We ran r²SCAN+rVV10 on strontium calcium telluride (SrCa5Te6) in #12 (remark: without LO-TO splitting) and found that its highest optical phonon frequency at Γ is 217 cm⁻¹.